Calculated properties

Task: estimate the DFT-r2SCAN result for Na5Sb(010) (Pmmn).
Answer: surface energy 0.18 J/m2

Task: estimate the DFT-HSE06 result for Co4LuBaO7 (Cc).
Answer: theoretical band gap 2.03 eV